Calculated properties

A15 V3Sn, uniaxial strain ε = -3.6% along [111]
functional: PBEsol+DMFT
electronic specific heat coefficient C_el/T: 22.452 mJ/(mol K²)

YFeIrSi2 (yttrium iron iridium silicide) (space group I-4m2), (100) face, thickness t = 6.0 Å
functional: PBEsol+DMFT
electronic specific heat coefficient C_el/T: 37.355 mJ/(mol K²)

Na2CuSbS4 (space group Amm2), under biaxial strain of -1.5% in the (001) plane
functional: PBEsol+DMFT
electronic specific heat coefficient C_el/T: 7.816 mJ/(mol K²)

intermetallic Li2RuGa3 (space group R-3m)
functional: PBEsol+DMFT
electronic specific heat coefficient C_el/T: 5.766 mJ/(mol K²)